Simulation summary

Ca2MgAs2 in Cmc21
functional: r2SCAN+SOC
a-axis Seebeck coefficient α_a (undoped, T = 900 K): -698 μV/K
Seebeck tensor component S_cc at 900 K without doping: 65 μV/K

C26H28CdN4O8(010) surface in P-1, H termination above a half layer of H, CH, C2ON, CH (out of CH2), H (out of CH2), C, C, C, C, H, a half layer of H, CN and H
functional: r2SCAN+rVV10
half the trace of the surface stress tensor (tensile positive): 0.0 N/m

MoPd6Ag in P4/mmm
functional: r2SCAN meta-GGA
K_0: 185 GPa

cubic barium stannate
functional: AM05
calculated electronic band gap: 0.80 eV
experiment: band gap 3.1 eV (perovskite)